Simulation summary

MoCoSr2O6 [C2/m] / PBE+U / unit-cell volume (Z = 2) 254.8 Å³
BiTe2 [C2/m] / r²SCAN+rVV10 / unit-cell volume 842.6 Å³ / number of formula units Z 8
α-Mn-type Re24Sc5 / r2SCAN meta-GGA / conventional cell volume (58 atoms) 910.6 Å³ / volume per atom 15.70 Å³
MnNiI [P4/nmm] / r²SCAN+rVV10 / cell volume V (6 atoms) 125.8 Å³
NiO [Cmcm] / DFT (PBEsol) / cell volume V 70.68 Å³ / number of formula units Z 4
C12H12Br2CdN4O6 [Fdd2] / r²SCAN+rVV10 / unit cell volume (296 atoms) 3425 Å³
β-Ga2Se3 [Cc] / DFT (PBEsol) / volume of the unit cell (20 atoms) 489.3 Å³
Cd2SnSeTe2 [P-3m1] / DFT (PBEsol) / unit-cell volume (Z = 1) 158.2 Å³
PtCoTi6 [I4/mmm] / DFT (PBEsol) / unit-cell volume 242.6 Å³ / number of atoms in the cell 16
Hf7Te [Fm-3m] / r2SCAN meta-GGA (remark: doubtful) / unit-cell volume (Z = 4) 695.0 Å³ / volume per atom 21.72 Å³
SnAg2MgSe4 [I-42m] / HSEsol / conventional cell volume 426.1 Å³ / number of atoms in the cell 16 / volume per atom 26.63 Å³
rock-salt AgI / CHGNet 0.3.0 (machine-learned potential) / cell volume (Z = 4) 235.5 Å³
GaCuMgSe3 [Cm] / HSE06 hybrid DFT / conventional cell volume (12 atoms) 282.3 Å³
Cu13Al2SnS16 [Pmm2] / r2SCAN meta-GGA / cell volume (32 atoms) 577.6 Å³ / volume per atom 18.05 Å³
C14H12Ag2F6N4S4 [P-1] / r²SCAN+D3(BJ) / unit cell volume (42 atoms) 529.8 Å³
L21 Zn2CuAu / r2SCAN meta-GGA / unit cell volume 226.1 Å³ / number of formula units Z 4 / volume per atom 14.13 Å³
chalcopyrite SnZnAs2 / r2SCAN meta-GGA / cell volume V (16 atoms) 404.7 Å³
CaO [F-43m] / HSE06 hybrid DFT / volume of the unit cell (Z = 4) 141.7 Å³
Pt5Pd4Fe4 [I4/m] / PET-OMat-S (machine-learned potential) / volume of the unit cell 362.9 Å³ / number of atoms in the cell 26 / volume per atom 13.96 Å³
HgBe3Te4 [P-43m] / r2SCAN meta-GGA / unit cell volume 204.8 Å³ / number of formula units Z 1
Cu2HfTeSe2 [C2/m] / r2SCAN meta-GGA / unit-cell volume (Z = 4) 526.6 Å³
YIn3N4 [Cm] / r²SCAN+rVV10 / unit-cell volume 257.4 Å³ / number of atoms in the cell 16
C14 ZrAl2 [P63/mmc] / rVV10 / unit-cell volume 213.1 Å³ / number of atoms in the cell 12
ZnAg2Tc [P4/nmm] / r2SCAN meta-GGA / cell volume (40 atoms) 626.8 Å³ / volume per atom 15.67 Å³
Pt5SbSe3 [Pc] / r2SCAN meta-GGA / conventional cell volume (18 atoms) 349.9 Å³
Al3InNAs3 [P3m1] / GFN1-xTB (tight binding) / unit cell volume (8 atoms) 161.1 Å³
ZnPtRuZr [Pmmm] / HISS / unit-cell volume 61.80 Å³ / number of formula units Z 1 / volume per atom 15.45 Å³
NbSe2Cl2 [P-1] / r²SCAN+rVV10 / cell volume V (Z = 2) 237.7 Å³
TiHfSi [I4/mmm] / MACE-MPA-0 (machine-learned potential) / unit cell volume (Z = 4) 207.0 Å³
VNb3C2P2 [P3m1] / r2SCAN meta-GGA / volume of the conventional unit cell (8 atoms) 104.1 Å³ / volume per atom 13.01 Å³
PbTe [P63/mmc] / SevenNet-l3i5 (machine-learned potential) / volume of the unit cell (4 atoms) 141.9 Å³
BiHfCa2O6 [C2/m] / DFT (PBEsol) / cell volume (20 atoms) 273.7 Å³